DFT results

NaIn2CrF6 in Fm-3m | r2SCAN+U | energy above hull (E_hull) 35 meV/atom | D_calc 4.67 g/cm³
Sr2Pb3SnSe6 in C2/m | r2SCAN+rVV10 | energy above hull (E_hull) 27 meV/atom | cohesion energy 3.93 eV atom⁻¹ | D_calc 6.58 g/cm³ | energy of formation including the spin-orbit interaction -1.128 eV atom⁻¹
Ca2GeS3 in Immm | r²SCAN | energy above hull (E_hull) 107 meV/atom | cohesion energy 4.47 eV atom⁻¹ | D_calc 3.10 g/cm³
Li5SbS in P4/mmm | r²SCAN | energy above hull (E_hull) 56 meV/atom | cohesion energy 2.93 eV atom⁻¹ | D_calc 2.66 g/cm³ | energy of formation including the spin-orbit interaction -1.015 eV atom⁻¹
Ba3La2UAs6 in C2/m | r2SCAN+rVV10 | energy above hull (E_hull) 41 meV/atom | cohesion energy 4.71 eV atom⁻¹ | D_calc 6.08 g/cm³ | energy of formation including the spin-orbit interaction -1.441 eV atom⁻¹
Cs2Mg2W3O12 in P213 | r²SCAN | energy above hull (E_hull) 0.0 meV/atom | cohesion energy 5.86 eV atom⁻¹ | D_calc 5.41 g/cm³ | energy of formation including the spin-orbit interaction -2.547 eV atom⁻¹
RbAmO3 in Pm-3m | r²SCAN | energy above hull (E_hull) 18 meV/atom | cohesion energy 4.71 eV atom⁻¹ | D_calc 8.02 g/cm³ | energy of formation including the spin-orbit interaction -2.517 eV atom⁻¹
Ca2Ga2Se2S3 in P-3m1 | r2SCAN+rVV10 | energy above hull (E_hull) 35 meV/atom | cohesion energy 4.28 eV atom⁻¹ | D_calc 3.64 g/cm³